Formula	Space group	System	Theory	Remark	Result
Ba-Sr-Sn compound BaSrSn	#62	mobile holes (h⁺)	r²SCAN+SOC	The undoped crystal's own electrons and holes change the coefficient by 10 μV/K or more up to 10¹⁹ per cm³ at 600 K and up to 10²⁰ at 900 K, and the second set's often at heavier doping and lower temperature too. Those values, of which some even have their sign reversed, hang on the gap, and on giving electrons and holes the same relaxation time. r2SCAN usually makes a gap too narrow. HSE06 gives these bands a gap of 0.33 eV	S at carrier concentration 1e+18 cm⁻³ and T = 300 K 469 μV/K; S at carrier concentration 1e+19 cm⁻³ and T = 300 K 275 μV/K; S at carrier concentration 1e+20 cm⁻³ and T = 300 K 97 μV/K
YAg3Se3	R-3	electrons	HSE06+SOC	-	S at carrier concentration 1e+18 cm⁻³ and T = 300 K -272 μV/K; S at carrier concentration 1e+19 cm⁻³ and T = 300 K -106 μV/K; S at carrier concentration 1e+20 cm⁻³ and T = 300 K -29 μV/K
Li5NbO5 (lithium niobium oxide)	#15	mobile holes (h⁺)	r²SCAN+SOC	-	S at carrier concentration 1e+18 cm⁻³ and T = 300 K 770 μV/K; S at carrier concentration 1e+19 cm⁻³ and T = 300 K 571 μV/K; S at carrier concentration 1e+20 cm⁻³ and T = 300 K 373 μV/K; S at carrier concentration 1e+21 cm⁻³ and T = 300 K 177 μV/K
Zn5In2S8 (zinc indium sulfide)	#119	mobile holes (h⁺)	r²SCAN+SOC	-	S at carrier concentration 1e+18 cm⁻³ and T = 300 K 597 μV/K; S at carrier concentration 1e+19 cm⁻³ and T = 300 K 402 μV/K; S at carrier concentration 1e+20 cm⁻³ and T = 300 K 227 μV/K; S at carrier concentration 1e+21 cm⁻³ and T = 300 K 90 μV/K
Hg3SiS2F6	#164	conduction-band electrons	HSE06+SOC	-	S at carrier concentration 1e+18 cm⁻³ and T = 300 K -450 μV/K; S at carrier concentration 1e+19 cm⁻³ and T = 300 K -255 μV/K; S at carrier concentration 1e+20 cm⁻³ and T = 300 K -92 μV/K; S at carrier concentration 1e+21 cm⁻³ and T = 300 K -20 μV/K
Ba3Bi2O6 (barium bismuth oxide)	#2	conduction-band electrons	r²SCAN+SOC	-	S at carrier concentration 1e+18 cm⁻³ and T = 300 K -661 μV/K; S at carrier concentration 1e+19 cm⁻³ and T = 300 K -462 μV/K; S at carrier concentration 1e+20 cm⁻³ and T = 300 K -263 μV/K; S at carrier concentration 1e+21 cm⁻³ and T = 300 K -53 μV/K
Ti3O3N2	#8	mobile holes (h⁺)	r²SCAN+SOC	-	S at carrier concentration 1e+18 cm⁻³ and T = 300 K 653 μV/K; S at carrier concentration 1e+19 cm⁻³ and T = 300 K 455 μV/K; S at carrier concentration 1e+20 cm⁻³ and T = 300 K 266 μV/K; S at carrier concentration 1e+21 cm⁻³ and T = 300 K 111 μV/K
Na2PdH2	I4/mmm	holes	r²SCAN+SOC	The undoped crystal's own electrons and holes change the coefficient by 10 μV/K or more up to 10²⁰ per cm³ at 300 K, up to 10²¹ at 600 K and up to 10²¹ at 900 K, and the second set's often at heavier doping and lower temperature too. Those values, of which some even have their sign reversed, hang on the overlap, and on giving electrons and holes the same relaxation time. r2SCAN can close a real gap. HSE06 gives these bands no gap	S at carrier concentration 1e+18 cm⁻³ and T = 300 K -28 μV/K; S at carrier concentration 1e+19 cm⁻³ and T = 300 K -28 μV/K; S at carrier concentration 1e+20 cm⁻³ and T = 300 K -28 μV/K; S at carrier concentration 1e+21 cm⁻³ and T = 300 K 14 μV/K
BaScSe2F	P4/mmm	holes	r²SCAN+SOC	-	S at carrier concentration 1e+18 cm⁻³ and T = 300 K 420 μV/K; S at carrier concentration 1e+19 cm⁻³ and T = 300 K 229 μV/K; S at carrier concentration 1e+20 cm⁻³ and T = 300 K 83 μV/K; S at carrier concentration 1e+21 cm⁻³ and T = 300 K 46 μV/K
Sn2TeS6	#162	mobile holes (h⁺)	HSE06+SOC	-	S at carrier concentration 1e+18 cm⁻³ and T = 300 K 536 μV/K; S at carrier concentration 1e+19 cm⁻³ and T = 300 K 338 μV/K; S at carrier concentration 1e+20 cm⁻³ and T = 300 K 151 μV/K; S at carrier concentration 1e+21 cm⁻³ and T = 300 K 44 μV/K
witherite (BaCO3)	-	conduction-band electrons	HSE06+SOC	-	S at carrier concentration 1e+18 cm⁻³ and T = 300 K -481 μV/K; S at carrier concentration 1e+19 cm⁻³ and T = 300 K -285 μV/K; S at carrier concentration 1e+20 cm⁻³ and T = 300 K -113 μV/K; S at carrier concentration 1e+21 cm⁻³ and T = 300 K -30 μV/K
GeSiO4	P3121	electrons	HSE06+SOC	-	S at carrier concentration 1e+18 cm⁻³ and T = 300 K -399 μV/K; S at carrier concentration 1e+19 cm⁻³ and T = 300 K -208 μV/K; S at carrier concentration 1e+20 cm⁻³ and T = 300 K -66 μV/K
Yb4As2O	#139	conduction-band electrons	r²SCAN+SOC	The undoped crystal's own electrons and holes change the coefficient by 10 μV/K or more up to 10²⁰ per cm³ at 300 K, up to 10²¹ at 600 K and up to 10²¹ at 900 K, and the second set's often at heavier doping and lower temperature too. Those values hang on the overlap, and on giving electrons and holes the same relaxation time. r2SCAN can close a real gap	S at carrier concentration 1e+18 cm⁻³ and T = 300 K -104 μV/K; S at carrier concentration 1e+19 cm⁻³ and T = 300 K -103 μV/K; S at carrier concentration 1e+20 cm⁻³ and T = 300 K -102 μV/K; S at carrier concentration 1e+21 cm⁻³ and T = 300 K -71 μV/K
K3SbS4	Cmc21	holes	r²SCAN+SOC	-	S at carrier concentration 1e+18 cm⁻³ and T = 300 K 626 μV/K; S at carrier concentration 1e+19 cm⁻³ and T = 300 K 430 μV/K; S at carrier concentration 1e+20 cm⁻³ and T = 300 K 246 μV/K; S at carrier concentration 1e+21 cm⁻³ and T = 300 K 101 μV/K
LaF3 (lanthanum fluoride)	#194	mobile holes (h⁺)	HSE06+SOC	-	S at carrier concentration 1e+18 cm⁻³ and T = 300 K 610 μV/K; S at carrier concentration 1e+19 cm⁻³ and T = 300 K 412 μV/K; S at carrier concentration 1e+20 cm⁻³ and T = 300 K 222 μV/K; S at carrier concentration 1e+21 cm⁻³ and T = 300 K 78 μV/K
NaNbSe2 (sodium niobium selenide)	#194	conduction-band electrons	r²SCAN+SOC	The undoped crystal's own electrons and holes change the coefficient by 10 μV/K or more up to 10¹⁸ per cm³ at 600 K and up to 10¹⁹ at 900 K, and the second set's often at heavier doping and lower temperature too. Those values hang on the gap, and on giving electrons and holes the same relaxation time. r2SCAN usually makes a gap too narrow. HSE06 gives these bands a gap of 0.97 eV	S at carrier concentration 1e+18 cm⁻³ and T = 300 K -588 μV/K; S at carrier concentration 1e+19 cm⁻³ and T = 300 K -391 μV/K; S at carrier concentration 1e+20 cm⁻³ and T = 300 K -206 μV/K
ordered AgSn0.5Si0.5Te2	#42	mobile holes (h⁺)	HSE06+SOC	-	S at carrier concentration 1e+18 cm⁻³ and T = 300 K 495 μV/K; S at carrier concentration 1e+19 cm⁻³ and T = 300 K 300 μV/K; S at carrier concentration 1e+20 cm⁻³ and T = 300 K 131 μV/K; S at carrier concentration 1e+21 cm⁻³ and T = 300 K 48 μV/K
KAgSe (potassium silver selenide)	#129	conduction-band electrons	r²SCAN+SOC	The undoped crystal's own electrons and holes change the coefficient by 10 μV/K or more up to 10¹⁸ per cm³ at 900 K, and the second set's often at heavier doping and lower temperature too. Those values hang on the gap, and on giving electrons and holes the same relaxation time. r2SCAN usually makes a gap too narrow. HSE06 gives these bands a gap of 1.34 eV	S at carrier concentration 1e+18 cm⁻³ and T = 300 K -285 μV/K; S at carrier concentration 1e+19 cm⁻³ and T = 300 K -116 μV/K; S at carrier concentration 1e+20 cm⁻³ and T = 300 K -32 μV/K
MgTe2O5	Pbcn	electrons	r²SCAN+SOC	-	S at carrier concentration 1e+18 cm⁻³ and T = 300 K -542 μV/K; S at carrier concentration 1e+19 cm⁻³ and T = 300 K -346 μV/K; S at carrier concentration 1e+20 cm⁻³ and T = 300 K -172 μV/K; S at carrier concentration 1e+21 cm⁻³ and T = 300 K -54 μV/K
baddeleyite-type ScOF	-	conduction-band electrons	HSE06+SOC	-	S at carrier concentration 1e+18 cm⁻³ and T = 300 K -683 μV/K; S at carrier concentration 1e+19 cm⁻³ and T = 300 K -486 μV/K; S at carrier concentration 1e+20 cm⁻³ and T = 300 K -298 μV/K; S at carrier concentration 1e+21 cm⁻³ and T = 300 K -154 μV/K
MgNi2H3	Cmce	holes	r²SCAN+SOC	The undoped crystal's own electrons and holes change the coefficient by 10 μV/K or more up to 10²⁰ per cm³ at 300 K, up to 10²¹ at 600 K and up to 10²¹ at 900 K, and the second set's often at heavier doping and lower temperature too. Those values hang on the overlap, and on giving electrons and holes the same relaxation time. r2SCAN can close a real gap	S at carrier concentration 1e+18 cm⁻³ and T = 300 K 0 μV/K; S at carrier concentration 1e+19 cm⁻³ and T = 300 K 0 μV/K; S at carrier concentration 1e+20 cm⁻³ and T = 300 K 0 μV/K; S at carrier concentration 1e+21 cm⁻³ and T = 300 K 0 μV/K
LaTe2 (lanthanum telluride)	#28	mobile holes (h⁺)	r²SCAN+SOC	The undoped crystal's own electrons and holes change the coefficient by 10 μV/K or more up to 10²⁰ per cm³ at 300 K, up to 10²⁰ at 600 K and up to 10²⁰ at 900 K, and the second set's often at heavier doping and lower temperature too. Those values hang on the overlap, and on giving electrons and holes the same relaxation time. r2SCAN can close a real gap. HSE06 gives these bands no gap	S at carrier concentration 1e+18 cm⁻³ and T = 300 K 76 μV/K; S at carrier concentration 1e+19 cm⁻³ and T = 300 K 79 μV/K; S at carrier concentration 1e+20 cm⁻³ and T = 300 K 81 μV/K; S at carrier concentration 1e+21 cm⁻³ and T = 300 K 12 μV/K
1T-HfS2	#164	mobile holes (h⁺)	HSE06+SOC	-	S at carrier concentration 1e+18 cm⁻³ and T = 300 K 576 μV/K; S at carrier concentration 1e+19 cm⁻³ and T = 300 K 378 μV/K; S at carrier concentration 1e+20 cm⁻³ and T = 300 K 183 μV/K; S at carrier concentration 1e+21 cm⁻³ and T = 300 K 47 μV/K
SiTe2	#14	mobile holes (h⁺)	r²SCAN+SOC	The undoped crystal's own electrons and holes change the coefficient by 10 μV/K or more up to 10¹⁸ per cm³ at 900 K, and the second set's often at heavier doping and lower temperature too. Those values hang on the gap, and on giving electrons and holes the same relaxation time. r2SCAN usually makes a gap too narrow. HSE06 gives these bands a gap of 1.17 eV	S at carrier concentration 1e+18 cm⁻³ and T = 300 K 411 μV/K; S at carrier concentration 1e+19 cm⁻³ and T = 300 K 223 μV/K; S at carrier concentration 1e+20 cm⁻³ and T = 300 K 96 μV/K; S at carrier concentration 1e+21 cm⁻³ and T = 300 K 61 μV/K